Crystal & Space group & System & Method & Remark & Result \\
\hline
Y8BSe3S4 & R-3m & - & r2SCAN meta-GGA & - & S 3p-band center vs. EF (occupied states) -5.21 eV \\
SrPdAlSi2 & I-4m2 & - & r2SCAN meta-GGA & - & interband imaginary permittivity ε″ at 0.5 eV 6.6; interband imaginary permittivity ε″ at 0.75 eV 13; interband imaginary permittivity ε″ at 1 eV 14; interband imaginary permittivity ε″ at 1.25 eV 14; interband imaginary permittivity ε″ at 1.5 eV 13; interband imaginary permittivity ε″ at 2 eV 15 \\
In3Y7N2 & Cmmm, No. 65 & - & r2SCAN meta-GGA & - & Y–N nearest-neighbor distance 2.36 Å; Y–In nearest-neighbor distance 3.25 Å \\
ordered MoOI0.5Br1.5 & P1, No. 1 & - & TM & doubtful & net magnetic moment μ 0.3 μB/atom \\
CuPdSrSi2 & I-4m2, No. 119 & - & r2SCAN meta-GGA & - & ħω_p (intraband, unscreened) 5.52 eV; smallest eigenvalue of the unscreened plasma frequency tensor 5.16 eV; lowest plasmon energy 2.74 eV; optical transparency window width ΔE above the plasmon 0.00 eV; plasmonic quality factor −ε1/ε2 at 633 nm 0.68; solar absorptance αs (opaque) 40 % \\
IrPtZnO6 & P-31c, No. 163 & 600 K & r2SCAN meta-GGA & - & lattice thermal conductivity 3.0 W/m-K; monoisotopic lattice thermal conductivity 3.0 W/m-K; lattice thermal conductivity of a polycrystal with 100 nm grains 2.5 W/m-K; lattice heat diffusivity 0.88 mm²/s; CV per unit volume 3.46 MJ/(m³ K); heat-capacity-weighted anharmonic phonon linewidth as a percentage of frequency 3.6 \\
ZnCaSrAsP & Cmc2_1, No. 36 & n-type conduction & HSE06 + SOC & - & (S²σ/τ)_max at T = 300 K 3.9 ×10¹⁰ W/(m K² s); (S²σ/τ)_max at T = 600 K 13 ×10¹⁰ W/(m K² s); (S²σ/τ)_max at T = 900 K 25 ×10¹⁰ W/(m K² s) \\
Zn2FeScO5 & Pm & - & r2SCAN+U & - & maximum atomic magnetic moment μ_max 3.81 μ_B; Js 0.00 T; energy gain of the FM state over the most stable alternative spin configuration -135 meV per magnetic atom \\
BiFrTe2 & R-3m, No. 166 & - & r2SCAN+rVV10 & - & n-type DOS effective mass 0.23 mₑ; conduction band effective density of states Nc at 300 K 2.8e+18 per cm³; energy difference between the first and second conduction bands 0.83 eV; hole effective mass 0.94 mₑ; hole density-of-states effective mass 5.9 mₑ; effective density of states for holes at T = 300 K 3.6e+20 per cm³ \\
Ti6Si2B & P-62m, No. 189 & (21-31) facet & DFT (PBEsol) & - & γ_surf 2.6 J/m^2 \\
LaRhIrO6 & P-31c & at 300 K & r2SCAN meta-GGA & - & lattice thermal conductivity 5.0 W/m-K; monoisotopic lattice thermal conductivity 5.0 W/m-K; lattice thermal conductivity of a polycrystal with 100 nm grains 3.9 W/m-K; lattice heat diffusivity 2.1 mm²/s; CV per unit volume 2.37 MJ/(m³ K); heat-capacity-weighted anharmonic phonon linewidth as a percentage of frequency 1.2 \\
Cu4FeS4 & I-42m, No. 121 & - & r2SCAN meta-GGA & - & mean atomic volume 17 Å³ per atom \\
Sc3ZrO6 & P21/m & - & r2SCAN meta-GGA & - & small-sphere absorption in water over the 400–700 nm range 11 μm²/μm³; small-sphere absorption in water over the 700–1350 nm range 12 μm²/μm³ \\
Ga2MgSSe3 & P1, No. 1 & uniaxial strain ∥ [001]: +2% & r2SCANh & - & calculated band gap 3.1 eV \\
Cu2Ba2O5 & Pna2_1, No. 33 & - & r2SCAN meta-GGA & signs depend on the cell's orientation & second-order non-linear optical coefficient d33 -34.6 pm/V; second-order non-linear optical coefficient d32 -0.49 pm/V; second-order non-linear optical coefficient d31 0.38 pm/V \\
BiK3Br6 & P2_1/c, No. 14 & - & r2SCAN+rVV10 & - & electron band mass 2.10 mₑ \\
amorphous Co69B24Zr7 & - & - & r2SCAN meta-GGA & a learned potential made the glass & ρ 8.057 g/cc; formation energy -0.070 eV atom⁻¹ \\
ordered CdS0.75Se0.125Te0.125 & R3m, No. 160 & uniaxial strain ∥ [0001]: +2%, transverse dimensions constant & r2SCAN meta-GGA & - & lowest zone-center optical phonon frequency (negative if imaginary) 17.73 cm⁻¹ \\
ordered GaSb0.125As0.875 & F-43m, No. 216 & C on the As site (C_As), 24g site at (0.0, 0.25, 0.25), under growth conditions most favorable to the defect & r2SCAN with HSE06 band edges & - & E_f(q = 0, EF = E_VBM) 2.12 eV; E_f(q = -1, EF = E_VBM) 2.15 eV \\
Al6AgCu5 & P2/m, No. 10 & - & r2SCAN meta-GGA & - & interband imaginary permittivity ε″ at 3 eV 14; interband imaginary permittivity ε″ at 5 eV 5.9 \\
Ca2LaTaO6 & R-3 & +1.6% biaxial strain in the (0001) plane, other dimensions held & DFT (PBEsol) & without LO-TO splitting & top zone-centre optical mode 726 cm⁻¹ \\
Ba4Mg3Al & P4/mmm & - & r2SCAN meta-GGA & - & L* 79; CIELAB a* -2; yellowness (b*) 2; CIELAB chroma C* 3 \\
IrNiFeNb & Pmmm, No. 47 & - & r2SCAN meta-GGA & - & rigidity modulus 119 GPa; modulus of elasticity 304 GPa; Poisson's ratio 0.28; mass density 12.4 g/cc; bulk modulus −V(∂P/∂V) 231 GPa; universal elastic anisotropy (AU) 0.66 \\
Ta5B6 contact to 3C-SiC(110) & - & - & r2SCAN with HSE06 band edges & this method failed its lab check & electron barrier height 0.53 eV; hole barrier height 1.69 eV \\
Zn2Mg9Ca3 & Immm, No. 71 & - & r2SCAN meta-GGA & - & reflectance at 450 nm 72 %; reflectance at 550 nm 76 %; reflectance at 633 nm 79 %; reflectance at 650 nm 79 % \\
AlSiSe3 & P-31m & electrons & r2SCAN + SOC & - & Seebeck coefficient (1e+18 cm⁻³ doping, 600 K) -392 uV/K; Seebeck coefficient (1e+19 cm⁻³ doping, 600 K) -212 uV/K; Seebeck coefficient (1e+20 cm⁻³ doping, 600 K) -139 uV/K; Seebeck coefficient (1e+21 cm⁻³ doping, 600 K) -101 uV/K \\
CuRu2Sc3 & P4/mmm, No. 123 & - & r2SCAN meta-GGA & - & bulk modulus B0 126 GPa \\
Cu2FeMnTe4 & P-42m, No. 111 & - & r2SCAN meta-GGA & not the ground state & D(E) averaged from about 0.4 eV below to about 0.4 eV above EF 0.480 states/eV per atom; spin polarization P close to the Fermi level 37.21 %; maximum site-projected spin moment 3.872 μ_B \\
InTlBr4 & P2/c, No. 13 & - & r2SCAN+rVV10 & - & Vzz(In) 1.59 ×10²¹ V/m²; ηQ(In) 0.29; abs(CQ) for In 29.7 MHz; maximum indium nuclear quadrupole resonance (NQR) frequency 4.91 MHz \\
MoZnF6 & C2/m, No. 12 & - & HSE06 hybrid DFT & - & calculated band gap 2.3 eV \\
Bi2RuNiZr2 & I-42d, No. 122 & - & r2SCAN meta-GGA & - & Bader partial charge averaged over Zr sites 1.52 e; Bader partial charge averaged over Ni sites -0.88 e; Bader partial charge averaged over Ru sites -1.27 e; Bader partial charge averaged over Bi sites -0.45 e \\
HfSe & Pnma, No. 62 & - & r2SCAN meta-GGA & - & Hf–Se nearest-neighbor distance 2.73 Å \\